At the DFT (r2SCAN) level, WRu3 (P-6m2) shows a density of 14.32 g/cm³, an energy above competing phases of 131 meV/atom, a cohesive energy of 6.63 eV/atom and a states at Fermi level of 0.98 per eV per atom.
At the DFT (r2SCAN) level, a (010) film of PdNi2P (about 8 Å thick (on the ordered crystal's own axes), with Rh for the outermost Pd) shows a work function of 4.6 eV.